Computed values

Al₃AgCo₂ (P4/mmm, #123) was studied in r2SCAN, where its energy above hull (E_hull) equals 36 meV atom⁻¹, its cohesive energy equals 4.21 eV atom⁻¹, its total density of states (TDOS) at EF equals 0.28 per eV per atom, its γ_bare equals 4.02 mJ/(mol K²) and its mass per unit volume equals 6.53 g/cm^3.
Within r2SCAN, Al₂CoMn (P4/mmm, #123) is found to have an energy above hull (E_hull) of 58 meV atom⁻¹, a cohesive energy of 4.16 eV atom⁻¹, a total density of states (TDOS) at EF of 0.34 per eV per atom, a γ_bare of 3.20 mJ/(mol K²) and a mass per unit volume of 5.58 g/cm^3.
Ga₄Co₅Ta (P4/mmm, #123) was studied in r2SCAN, where its energy above hull (E_hull) equals 64 meV atom⁻¹, its cohesive energy equals 4.49 eV atom⁻¹, its total density of states (TDOS) at EF equals 0.33 per eV per atom, its γ_bare equals 7.7 mJ/(mol K²), its mass per unit volume equals 10.2 g/cm^3 and its formation enthalpy with spin-orbit coupling equals -0.199 eV atom⁻¹.
Within r2SCAN, GaZn₅Au₈ (I4̄, #82) is found to have an energy above hull (E_hull) of 87 meV atom⁻¹, a cohesive energy of 2.80 eV atom⁻¹, a total density of states (TDOS) at EF of 0.29 per eV per atom, a γ_bare of 9.5 mJ/(mol K²), a mass per unit volume of 13.69 g/cm^3 and a formation enthalpy with spin-orbit coupling of -0.121 eV atom⁻¹.
Within r2SCAN+U, YbMn₄Cm₃O₁₂ (Pm, #6) is found to have an energy above hull (E_hull) of 11 meV atom⁻¹, a total density of states (TDOS) at EF of 0.22 per eV per atom, a γ_bare of 0.63 ×10⁻⁴ k_B/K per atom, a mass per unit volume of 9.41 g/cm^3 and a total magnetic moment of 6 μB per formula unit.
PtTa₂Te₆ (C2/m, #12) was studied in r2SCAN+rVV10, where its energy above hull (E_hull) equals 31 meV atom⁻¹, its cohesive energy equals 4.60 eV atom⁻¹, its total density of states (TDOS) at EF equals 0.49 per eV per atom, its γ_bare equals 10.44 mJ/(mol K²), its mass per unit volume equals 8.92 g/cm^3 and its formation enthalpy with spin-orbit coupling equals -0.393 eV atom⁻¹.
Within r2SCAN, AuCoBaP (P4/nmm, #129) is found to have an energy above hull (E_hull) of 85 meV atom⁻¹, a cohesive energy of 4.15 eV atom⁻¹, a total density of states (TDOS) at EF of 0.57 per eV per atom, a γ_bare of 5.32 mJ/(mol K²), a mass per unit volume of 8.22 g/cm^3 and a formation enthalpy with spin-orbit coupling of -0.758 eV atom⁻¹.
Within r2SCAN, Au₂MgSc (Fm3̄m, #225) is found to have an energy above hull (E_hull) of 0.0 meV atom⁻¹, a cohesive energy of 3.93 eV atom⁻¹, a total density of states (TDOS) at EF of 0.47 per eV per atom, a γ_bare of 4.40 mJ/(mol K²), a mass per unit volume of 10.47 g/cm^3 and a formation enthalpy with spin-orbit coupling of -0.804 eV atom⁻¹.